Q: What does AM05 give for CrTi2Zr2N5 (I4mm, #107) (remark: not the ground state; doubtful: it includes the strain energy of another functional's geometry)?
A: The ΔH_f is -1.70 eV per atom.

Task: estimate the r²SCAN+D3(BJ)+SOC result for ZnHg3Se4 (I-42m, #121).
Answer: ΔH_f -0.40 eV per atom

Q: What does r2SCAN give for Mo2EuRbO8 (P4/nnc, #126)?
A: The ΔH_f is -2.48 eV per atom.

Q: What does r2SCAN give for Y2RuGa4Ge2 (I4/mmm)?
A: The ΔH_f is -0.63 eV per atom.

Task: estimate the PBEsol result for CuIn3 (P63/mmc).
Answer: ΔH_f 0.16 eV per atom

Q: What does r²SCAN+D3(BJ) give for IrTeBr (Pmmn, #59)?
A: The ΔH_f is -0.40 eV per atom.

Task: estimate the r²SCAN+D3(BJ) result for LuAlBr6 (C2).
Answer: ΔH_f -1.86 eV per atom

Q: What does HSE06+D3 give for Cs6Mg5As4S2 (Ibam)?
A: The ΔH_f is -1.02 eV per atom.

Task: estimate the r2SCAN result for cesium orthophosphate (Cs3PO4) (Pnma, #62).
Answer: ΔH_f -2.34 eV per atom
In the lab, it shows a formation enthalpy of -1909 kJ/mol (298 K).

Task: estimate the PBEsol result for Heusler SnPd2Ti.
Answer: ΔH_f -0.64 eV per atom

Task: estimate the r2SCAN result for IrAgCaF6 (P-31c, #163).
Answer: ΔH_f -2.32 eV per atom

Task: estimate the r2SCAN result for Zn2Mg2BaGe2 (R-3m, #166).
Answer: ΔH_f -0.33 eV per atom

Q: What does r²SCAN+rVV10 give for CeRbPo2 (P63/mmc, #194)?
A: The ΔH_f is -1.40 eV per atom.

Task: estimate the r²SCAN+rVV10 result for V3O7(OH) (P21/m).
Answer: ΔH_f -2.30 eV per atom

Task: estimate the r2SCAN result for Al2Ni9Fe (P4/mmm, #123).
Answer: ΔH_f -0.33 eV per atom

Q: What does r²SCAN+rVV10 give for LaH2I3 (C2/m, #12)?
A: The ΔH_f is -1.09 eV per atom.

Task: estimate the RPA@r²SCAN result for InBiP2 (R3m, #160) (remark: doubtful: it includes the strain energy of another functional's geometry).
Answer: ΔH_f 0.13 eV per atom

Task: estimate the r2SCAN result for InY2Rb3O6 (C2/m, #12).
Answer: ΔH_f -2.52 eV per atom

Q: What does SevenNet-0 (machine-learned potential) give for TlMgO6Cl (P312, #149)?
A: The ΔH_f is -0.21 eV per atom.

Task: estimate the r2SCAN result for CuRuSc2 (P4/mmm, #123).
Answer: ΔH_f -0.49 eV per atom

Q: What does r2SCAN give for Al2Zn3S6 (R3, #146)?
A: The ΔH_f is -1.10 eV per atom.

Q: What does r2SCAN give for MgSnAs2 (Cm)?
A: The ΔH_f is -0.36 eV per atom.

Task: estimate the r²SCAN+rVV10 result for Al3CoTa2 (R-3m, #166).
Answer: ΔH_f -0.41 eV per atom

Task: estimate the r2SCAN result for KCs5AsI3 (P4/nmm, #129).
Answer: ΔH_f -1.22 eV per atom

Q: What does r2SCAN give for Rh5Hf3 (Cmmm, #65)?
A: The ΔH_f is -0.94 eV per atom.

Q: What does r2SCAN give for ZnAg6Mg (P4/mmm, #123)?
A: The ΔH_f is -0.07 eV per atom.

Task: estimate the r2SCAN result for Ti4VFe (C2/m).
Answer: ΔH_f 0.00 eV per atom

Q: What does HSE06 give for Zn2AuY3 (P-3m1, #164)?
A: The ΔH_f is -0.57 eV per atom.

Task: estimate the PBEsol result for Zr2C (P42/mnm).
Answer: ΔH_f -0.63 eV per atom

Q: What does r2SCAN give for CsFe6Co14Ga10 (P-4m2)?
A: The ΔH_f is -0.19 eV per atom.

Q: What does r2SCAN give for Ge2C (C2/m, #12)?
A: The ΔH_f is 0.09 eV per atom.

Task: estimate the r²SCAN+D3(BJ)-ATM result for Al3Ir3ZrHf2Mg3 (Imm2, #44).
Answer: ΔH_f -0.73 eV per atom